Computed values

[PBE] zinc-blende ZnTe: unit cell volume = 236.0 Å³, number of atoms in the cell = 8, volume per atom = 29.50 Å³
[r2SCAN+D3(BJ)] Cu3P (Pm-3m): unit cell volume = 80.37 Å³, number of atoms in the cell = 4
[revPBE] L12 Ag3In: unit cell volume (4 atoms) = 79.01 Å³
[LDA] w-boron nitride: unit cell volume (4 atoms) = 23.09 Å³
[r2SCAN+U] chromium vanadium molybdenum oxide (Cr2VMoO8) (Cm): unit cell volume = 248.2 Å³, number of formula units Z = 2
[LDA] body-centered cubic rubidium: unit cell volume = 154.9 Å³, number of atoms in the cell = 2
[LDA] L12 Fe3Pt (Pm-3m) (remark: doubtful): unit cell volume = 43.78 Å³, number of atoms in the cell = 4
[PBEsol+U] tetragonal SrTiO3 (I4/mcm): unit cell volume = 238.5 Å³, number of atoms in the cell = 20, volume per atom = 11.93 Å³
[r2SCAN+D3(BJ)] Ti-Bi compound TiBi4 (Ibam): unit cell volume (20 atoms) = 565.6 Å³
[BEEF-vdW] Ba2Ag5LaSe5S (Cm): unit cell volume = 766.3 Å³, number of atoms in the cell = 28
[SevenNet-l3i5 (machine-learned potential)] barium magnesium arsenide (BaMgAs) (I4/mmm): unit cell volume = 400.8 Å³, number of atoms in the cell = 12, volume per atom = 33.40 Å³
[PET-OMAD-S (machine-learned potential)] Na2O (sodium oxide) (Fd-3m): unit cell volume = 980.5 Å³, number of atoms in the cell = 24
[PBE] molybdenum hafnium carbide (MoHfC2) (P-3m1): unit cell volume = 48.01 Å³, number of atoms in the cell = 4
[PBEsol] face-centered cubic platinum: unit cell volume = 60.14 Å³, number of atoms in the cell = 4
[AM05] MgCo5 (P-62m): unit cell volume (Z = 1) = 67.31 Å³, volume per atom = 11.22 Å³
[r2SCAN] Pd2GaSn (P21): unit cell volume (8 atoms) = 133.5 Å³